Q: What does DFT (r2SCAN) give for tetragonal AsCuGeHf (space group No. 129) (remark: metallic, and in good metals electrons carry most of the heat)?
A: The K/G is 1.73, the compressional wave velocity is 4.82 km/s, the transverse speed of sound is 2.75 km/s, the mean acoustic wave velocity is 3.06 km/s, the Debye temperature is 359 K and the lower limit of lattice thermal conductivity is 0.89 W/m-K.

Task: estimate the DFT (r2SCAN) result for a (102)-oriented surface of orthorhombic CCa₄N₄ (space group No. 62) (top layer N (out of CaN₂), then C (out of CaC), Ca (out of CaC), CaN, CaCN₂, CaN (out of CaN₂) and N, from the bulk band edges).
Answer: conduction band minimum below the vacuum level 1.61 eV